Q: What does r2SCAN meta-GGA give for PdAu₅ intermetallic in Cmmm, orthorhombic?
A: The E above hull is 0.0 meV atom⁻¹, the cohesive energy (E_coh) is 3.60 eV atom⁻¹, the density of states at the Fermi level is 0.29 per eV per atom, the unrenormalized Sommerfeld coefficient γ_0 is 4.08 mJ/(mol K²), the ρ is 17.71 g/cm^3 and the spin-orbit-corrected formation energy per atom is -0.070 eV atom⁻¹.

Q: What does r2SCAN meta-GGA give for Nb₂Rh₃In₂ intermetallic in R3̄m, rhombohedral?
A: The E above hull is 76 meV atom⁻¹, the cohesive energy (E_coh) is 5.25 eV atom⁻¹, the density of states at the Fermi level is 0.32 per eV per atom, the unrenormalized Sommerfeld coefficient γ_0 is 5.32 mJ/(mol K²) and the ρ is 9.52 g/cm^3.

Task: estimate the r2SCAN meta-GGA result for Mg3ZrAu2 in Pmc21.
Answer: E above hull 39 meV atom⁻¹, cohesive energy (E_coh) 3.42 eV atom⁻¹, density of states at the Fermi level 0.51 per eV per atom, unrenormalized Sommerfeld coefficient γ_0 7.14 mJ/(mol K²), ρ 8.03 g/cm^3 and spin-orbit-corrected formation energy per atom -0.495 eV atom⁻¹

Q: What does r2SCAN meta-GGA give for La₂Rh₂Ir₅ intermetallic in R3̄m, rhombohedral?
A: The E above hull is 0.0 meV atom⁻¹, the cohesive energy (E_coh) is 6.58 eV atom⁻¹, the density of states at the Fermi level is 0.83 per eV per atom, the unrenormalized Sommerfeld coefficient γ_0 is 17.64 mJ/(mol K²), the ρ is 14.73 g/cm^3 and the spin-orbit-corrected formation energy per atom is -0.550 eV atom⁻¹.

Task: estimate the r2SCAN meta-GGA result for Sc₄Cu₂AgZn intermetallic in R3̄m, rhombohedral.
Answer: E above hull 17 meV atom⁻¹, cohesive energy (E_coh) 3.82 eV atom⁻¹, density of states at the Fermi level 0.70 per eV per atom, unrenormalized Sommerfeld coefficient γ_0 13.12 mJ/(mol K²) and ρ 5.50 g/cm^3

Q: What does r2SCAN meta-GGA give for Ca₈MgCu₂ intermetallic in C2/m, monoclinic?
A: The E above hull is 67 meV atom⁻¹, the cohesive energy (E_coh) is 2.38 eV atom⁻¹, the density of states at the Fermi level is 0.73 per eV per atom, the unrenormalized Sommerfeld coefficient γ_0 is 18.9 mJ/(mol K²) and the ρ is 2.14 g/cm^3.

Q: What does r2SCAN meta-GGA give for Sr₄Ag₂Zn intermetallic in R3̄m, rhombohedral?
A: The E above hull is 68 meV atom⁻¹, the cohesive energy (E_coh) is 2.21 eV atom⁻¹, the density of states at the Fermi level is 0.81 per eV per atom, the unrenormalized Sommerfeld coefficient γ_0 is 13.44 mJ/(mol K²) and the ρ is 4.44 g/cm^3.

Task: estimate the r2SCAN meta-GGA result for Hf₄Cu₂In₅ intermetallic in P2/m, monoclinic.
Answer: E above hull 35 meV atom⁻¹, cohesive energy (E_coh) 4.34 eV atom⁻¹, density of states at the Fermi level 0.55 per eV per atom, unrenormalized Sommerfeld coefficient γ_0 14.1 mJ/(mol K²), ρ 10.64 g/cm^3 and spin-orbit-corrected formation energy per atom -0.235 eV atom⁻¹